Calculated properties

Crystal  Space group  Functional  Remark  Result
cubic perovskite PbSnO3  Pm-3m  GGA-PBEsol  -  conventional cell volume 67.28 Å³; number of formula units Z 1; volume per atom 13.46 Å³
Rh₅V₄Nb  #123  GGA-PBEsol  -  conventional cell volume 137.0 Å³; number of formula units Z 1
SrBa₃N₂F₂  #8  r²SCAN  -  cell volume V 349.6 Å³; number of formula units Z 2; volume per atom 21.85 Å³
Ga₃CuO₆  #11  r²SCAN  -  conventional cell volume (40 atoms) 418.8 Å³
PtTa₂  #139  r²SCAN  -  cell volume V 101.5 Å³; number of atoms in the cell 6
FeCoLi₄S₄  #7  r²SCAN  -  cell volume V 343.2 Å³; number of formula units Z 2; volume per atom 17.16 Å³
Au₆Ni₂PdAgSr₂  #5  MACE-MPA-0 (machine-learned potential)  -  unit cell volume 485.0 Å³; number of formula units Z 2
WPbF₆  #87  MACE-MPA-0 (machine-learned potential)  doubtful  cell volume 365.7 Å³; number of formula units Z 2; volume per atom 22.86 Å³
Pd₆CoMn  #123  r²SCAN  -  conventional cell volume 116.5 Å³; number of atoms in the cell 8
Sn₄Ni₃  #12  GGA-PBE  -  volume of the conventional unit cell (Z = 2) 256.8 Å³; volume per atom 18.34 Å³
Sc3AgZn3Si2  P-62m  r²SCAN+SOC  -  unit cell volume 152.3 Å³; number of formula units Z 1; volume per atom 16.92 Å³
Cu₂Ti  #191  r²SCAN  -  unit cell volume (3 atoms) 38.94 Å³
Ga₅Al₂As₄Bi₃  #160  r²SCAN  -  unit-cell volume (hexagonal axes, Z = 3) 1116 Å³
ordered ZnSn₀.₅Si₀.₅As₂  #121  HSE  -  unit cell volume (16 atoms) 374.9 Å³
RuMnBiO₆  #102  r²SCAN+U  -  unit cell volume (18 atoms) 214.0 Å³
ordered Mg₁.₅Cd₀.₅HF₃  #12  GGA-PBEsol  -  conventional cell volume (24 atoms) 289.5 Å³
LaGaO  Cmcm  r²SCAN  -  unit cell volume 258.1 Å³; number of formula units Z 4
TaMn  Pm-3m  GGA-PBEsol  -  unit cell volume 27.70 Å³; number of atoms in the cell 2; volume per atom 13.85 Å³
Pb2Ge3Se5  R-3m  r²SCAN  -  unit-cell volume (hexagonal axes, Z = 3) 749.7 Å³
CaMnBi2  P4/nmm  PW91  -  unit cell volume (8 atoms) 224.7 Å³
AuZr₄Hf  #123  r²SCAN+SOC  -  unit cell volume 132.0 Å³; number of formula units Z 1
RbHoS2  R-3m  r²SCAN  not the ground state  unit cell volume (hexagonal axes) 325.7 Å³; number of formula units Z 3
La₃Ca  #221  GGA-PBE  -  conventional cell volume (4 atoms) 151.6 Å³
Si₂CN₄  #41  GGA-PBEsol  -  conventional cell volume 373.9 Å³; number of atoms in the cell 28